Computed values

Formula	Symmetry	System	Functional	Remark	Result
BaAgScSe3	No. 63	-	r2SCAN+rVV10	-	mean Bader basin volume V_Bader of Ag 19.3 Å^3; mean Bader basin volume V_Bader of Ba 26.3 Å^3; mean Bader basin volume V_Bader of Sc 11.3 Å^3; mean Bader basin volume V_Bader of Se 31.2 Å^3
LaZnGa	C2/m	-	DFT (r2SCAN)	-	cell volume per atom 22.5 Å³/atom
BaWF6	C2/m	-	r2SCAN+U	-	electric field gradient V_zz at Ba -9.11 ×10²¹ V/m²; η_Q(Ba) 0.11; Ba quadrupolar coupling constant C_Q (absolute value) 52.0 MHz; highest NQR transition frequency for Ba 26.0 MHz; electric field gradient V_zz at W -17.2 ×10²¹ V/m²; η_Q(W) 0.63
Ta2Pt3Se8	Pbam	Ti on Ta's site, in the growth that favours it most	r2SCAN with HSE06 band edges	-	defect formation energy of the 0 charge state for E_F at the valence band edge 0.80 eV; defect formation energy of the -1 charge state for E_F at the valence band edge 0.93 eV
kesterite-type copper zinc tin sulphide	-	V_Cu center, 2c site at fractional coordinates (0, 0.5, 0.25), growth optimized for forming this defect	r2SCAN with HSE06 band edges	-	formation energy (E_F = E_g/2) 0.45 eV
CdS (cadmium monosulfide)	No. 160	temp. 300 K	r2SCAN+rVV10	-	third-order force as a percentage of the second-order force for classical thermal displacements 24; % of heat-carrying phonon scattering from 4ph processes 37; percentage contribution of tunneling to thermal conductivity 2
B7As3Sb4	No. 146	-	HSEsol	-	calculated bandgap 1.46 eV
amorphous In38Sn36Zn26 oxide	-	-	r2SCAN+rVV10	a learned potential made the glass	constant-volume specific heat (harmonic approximation, 500 K) 0.449 kJ/(kg K); constant-volume specific heat (harmonic approximation, 600 K) 0.463 kJ/(kg K)